Calculated properties

Compound; Space group; Case; Theory; Remark; Workfunction [eV]
Hf₃TaMn₄; P4/mmm; (1 1 0) surface, 8.7 Å film; PBEsol; -; 4.50
LaAgO; P4/nmm; (1 0 0) surface, 12.0 Å film; HSE06; doubtful; 2.12
ZrMn₆Sn₆; P6/mmm; (0001) surface, terminated by a half-occupied layer of Sn over Sn; r2SCAN; -; 4.59
MgFeIr₄Ga₂; P4/mmm; (1 0 1) surface, terminated by 2 Ir over 2 Ga; r2SCAN; -; 4.89